Calculated properties

Calculations on a (10-11)-oriented surface of 2H-silver nickel oxide in P6<sub>3</sub>/mmc, #194 (top layer a half layer of Ni, then O) with DFT-r2SCAN yield a local magnetic moment of the topmost Ni atoms of 1.34 Bohr magnetons.
With r²SCAN+DMFT at 600 K with a fixed double counting, paramagnetic, we obtain for AuFe<sub>3</sub> in Pm-3n, #223 (double counting: fixed, bands: r2scan, kelvin: 600) a PM-state E<sub>gap</sub> (DMFT) of 0.0 eV, a largest long-lived local moment of the paramagnet along a single axis from dynamical mean-field theory of 2.28 Bohr magnetons and a largest single-axis instantaneous local moment from dynamical mean-field theory of 2.61 Bohr magnetons.
With DFT-r2SCAN, we obtain for RhTi<sub>6</sub>Sb<sub>2</sub> in P-62m, #189 a hyperbolic bandwidth of 0.00 eV and a ⟨ε<sub>2</sub>^inter⟩ (800–2500 nm) of 39.
Calculations on Cd<sub>3</sub>SnSeTe<sub>3</sub> in Amm2, #38 (+4.5% shear strain between [100] and [010]) with r²SCAN-L yield a calculated band gap of 0.17 eV.
With DFT-r2SCAN, we obtain for GaRhRuCr in F-43m, #216 a shear modulus G of 133 GPa, an E of 333 GPa, a Poisson's ratio (μ) of 0.26, a calculated density of 10.1 g/cm^3, a bulk modulus under hydrostatic loading of 229 GPa and a universal elastic anisotropy index of 0.15.
With r²SCAN+D3(BJ), we obtain for InRbSbH in P3m1, #156 (remark: doubtful) an average high-frequency dielectric constant of 7.830 and a directionally averaged long-wavelength refractive index of 2.798.
With r²SCAN+rVV10, we obtain for the Mössbauer signal from 121Sb nuclei in ordered LaSb<sub>0.25</sub>As<sub>0.5</sub>P<sub>0.25</sub> in P2/m, #10 a Sb isomer shift relative to InSb of 0.97 mm/s, an eQV_zz(Sb) of 0.33 mm/s, an antimony electric field gradient (V<sub>zz</sub>) of -0.75 ×10²¹ V/m² and an EFG asymmetry parameter η at the Sb site of 0.69.
Calculations on V<sub>3</sub>B<sub>2</sub> in P4/mbm, #127 with DFT-r2SCAN yield an Eliashberg coupling constant λ of 0.18, a relative contribution of the three lowest phonon branches to λ of 9 %, a critical temperature for superconductivity of 0.00 K, an anisotropic superconducting transition temperature of 0.00 K, a Sommerfeld constant γ including the electron-phonon factor (1 + λ) of 4.3 mJ/(K² mol of formula units) and a total DOS at the Fermi level (both spins) of 0.31 per eV per atom.
Calculations on Pt<sub>3</sub>TaS<sub>4</sub>Se<sub>4</sub> in P3m1, #156 with DFT-r2SCAN yield a density of states within about 0.4 eV of the Fermi energy of 0.201 states/eV per atom.
With DFT-HSE06, we obtain for RhCr in Pmma, #51 a volume of 12.3 Å3/atom.
Calculations on GaCoLa<sub>2</sub>O<sub>6</sub> in R-3, #148 with r²SCAN+U yield a density of states effective mass for electrons of 2.2 mₑ, an effective conduction band density of states (300 K) of 8.2e+19 cm^-3, a ΔE to next CB of 1.15 eV, a hole effective mass of 4.0 mₑ, a density of states effective mass of holes of 9.8 mₑ and an effective valence band density of states (300 K) of 7.7e+20 cm^-3.
Calculations on GeTiO<sub>4</sub> in Pmmm, #47 with DFT-HSE06 yield a calculated minimum direct band gap of 3.113 eV.
Calculations on Sn<sub>3</sub>Pd<sub>4</sub>LaSr<sub>2</sub> in P-4m2, #115 with DFT-r2SCAN yield an ε<sub>2</sub> at 0.5 eV excluding the intraband (Drude) term of 52, an ε<sub>2</sub> at 0.75 eV excluding the intraband (Drude) term of 42, an ε<sub>2</sub> at 1 eV excluding the intraband (Drude) term of 31, an ε<sub>2</sub> at 1.25 eV excluding the intraband (Drude) term of 24, an ε<sub>2</sub> at 1.5 eV excluding the intraband (Drude) term of 22 and an ε<sub>2</sub> at 2 eV excluding the intraband (Drude) term of 9.7.
Calculations on a B<sub>Si</sub> center in 10H-carborundum in P3m1, #156 (site 1b at 1/3 2/3 0.1, in the growth that favours it most) with r²SCAN with HSE06 band edges yield a defect formation energy E^f for a mid-gap Fermi level of 1.49 eV.
Calculations on GaMg<sub>6</sub>O<sub>8</sub> in Fm-3m, #225 with DFT-r2SCAN yield a phonon free energy at 50 K of 69 meV per atom, a phonon free energy at 100 K of 69 meV per atom, a phonon free energy at 200 K of 64 meV per atom, a phonon free energy at 298 K of 52 meV per atom, a phonon free energy at 600 K of -21 meV per atom and a phonon free energy at 1000 K of -173 meV per atom.
Calculations on FeCuBi<sub>2</sub>O<sub>6</sub> in R3, #146 with r²SCAN+U yield a total magnetic moment per atom of 0.30 μ_B/atom.
Calculations on In3Sn2 in Immm with DFT-r2SCAN yield a hyperbolic bandwidth of 0.00 eV and a ⟨ε<sub>2</sub>^inter⟩ (800–2500 nm) of 42.
Calculations on C<sub>2</sub>H<sub>20</sub>CuLi<sub>2</sub>N<sub>6</sub>O<sub>22</sub>P<sub>6</sub> in P-1, #2 with r²SCAN+U+rVV10 yield a number of electrons in occupied 3d states per Cu atom of 9.1, an occupied Cu 3d band centre relative to the VBM of -3.20 eV, a number of electrons in occupied 2p states per C atom of 1.8, an occupied C 2p band centre relative to the VBM of -6.09 eV, a number of electrons in occupied 3p states per P atom of 1.1 and an occupied P 3p band centre relative to the VBM of -6.18 eV.
Calculations on YRu2Zn2B in P4/mmm with DFT-r2SCAN yield a B quadrupolar coupling magnitude of 1.52 MHz and a max. NQR freq. (B) of 0.758 MHz.
With DFT-r2SCAN, we obtain for Ga<sub>3</sub>Ni<sub>12</sub>As in P4/mmm, #123 a number of electrons in occupied 4s states per As atom of 1.7, an occupied As 4s band center relative to the Fermi level of -12.58 eV, a number of electrons in occupied 4p states per As atom of 3.7 and an occupied As 4p band center relative to the Fermi level of -5.79 eV.
With DFT-r2SCAN, we obtain for a (103)-oriented surface of Pt<sub>2</sub>Pd<sub>2</sub>Co in I4/mmm, #139 (top layer a half layer of Co, then Pt) a Co surface-atom displacement along the outward normal, referenced to the slab center of -0.30 Å.
Calculations on ordered In<sub>0.5</sub>Al<sub>0.5</sub>Te in I4/mcm, #140 with PET-OMAD-S (machine-learned potential) yield a C<sub>44</sub> of 17.20 GPa, a ν (Hill average) of 0.242, an aggregate compressional wave velocity V<sub>P</sub> of 2.909 km s⁻¹, a speed of sound (shear waves, polycrystal) of 1.697 km s⁻¹ and an elastic-constant Debye temperature T<sub>D</sub> of 182.6 K.
With DFT-HSE06, we obtain for diarsenic pentoxide in P4<sub>1</sub>2<sub>1</sub>2, #92 a calculated band gap of 3.66 eV.
With DFT-r2SCAN, we obtain for Zr<sub>2</sub>Li<sub>6</sub>O<sub>7</sub> in C2/c, #15 a calculated smallest direct gap of 4.67 eV.
With r²SCAN+U, we obtain for Ba3Sn2MoO9 in C2/m a tin electric field gradient (V<sub>zz</sub>) of -1.82 ×10²¹ V/m², an EFG asymmetry parameter η at the Sn site of 0.07, a molybdenum electric field gradient (V<sub>zz</sub>) of -10.7 ×10²¹ V/m², an EFG asymmetry parameter η at the Mo site of 0.09, a Mo quadrupolar coupling magnitude of 5.70 MHz and a max. NQR freq. (Mo) of 1.71 MHz.
Calculations on Sn<sub>3</sub>InLu<sub>2</sub>O<sub>6</sub> in C2/m, #12 (-2% biaxial strain in the (010) plane) with DFT-PBEsol yield a frequency of the lowest Γ-point optical mode (negative values denote imaginary frequencies) of 38.95 cm⁻¹.
Calculations on ordered CuSn<sub>0.5</sub>Si<sub>0.5</sub>As<sub>2</sub> in I-42m, #121 with mTASK yield a density of states within about 0.4 eV of the Fermi energy of 0.354 states/eV per atom.
Calculations on CuAgLiBr<sub>4</sub> in Imma, #74 with r²SCAN+rVV10 shifted to the HSE06 gap yield a refractive index n<sub>a</sub> at 589 nm of 1.61, a n<sub>b</sub>(589 nm) of 2.39 and a n<sub>c</sub>(589 nm) of 1.18.
Calculations on AuZnCuF<sub>6</sub> in C2/c, #15 with DFT-r2SCAN yield an elastic modulus c<sub>44</sub> of 30.2 GPa, an elastic modulus c<sub>55</sub> of 20.6 GPa, an elastic modulus c<sub>66</sub> of 14.7 GPa, an elastic modulus c<sub>15</sub> of 3.0 GPa, an elastic modulus c<sub>25</sub> of 17.6 GPa and an elastic modulus c<sub>35</sub> of 16.0 GPa.
With DFT-r2SCAN, we obtain for CuY<sub>4</sub>S<sub>3</sub> in Cmmm, #65 an Y 4d partial density of states at the Fermi level per eV per Y atom of 0.95, a Cu 3d partial density of states at the Fermi level per eV per Cu atom of 0.086 and a S 3p partial density of states at the Fermi level per eV per S atom of 0.11.
With DFT-r2SCAN, we obtain for Cu<sub>9</sub>KSi<sub>4</sub> in I4/mcm, #140 an E<sub>f</sub> of -0.10 eV per atom.
With r²SCAN+rVV10 with HSE06 band edges, we obtain for a B<sub>Ge</sub> center in GaBa<sub>2</sub>GeN in P2<sub>1</sub>/m, #11 (in the growth that favours it most) a defect formation energy E^f for a mid-gap Fermi level of 4.05 eV.